First-principles data

Compound & Space group & Theory & Result \\
\hline
orthorhombic scandium nickel germanide Sc$_3$Ni$_4$Ge$_4$ & No. 71 & r²SCAN & convex hull distance ΔE$_{hull}$ 82 meV per atom; crystal binding energy relative to isolated atoms 4.88 eV per atom; N(E$_F$) 0.47 per eV per atom; bare Sommerfeld coefficient 12.1 mJ/(mol K²); calculated density 6.54 g/cc \\
Hf2CoNi & P4/mmm & r²SCAN & convex hull distance ΔE$_{hull}$ 76 meV per atom; crystal binding energy relative to isolated atoms 5.91 eV per atom; N(E$_F$) 0.71 per eV per atom; bare Sommerfeld coefficient 6.64 mJ/(mol K²); calculated density 12.42 g/cc; formation energy with SOC -0.391 eV per atom \\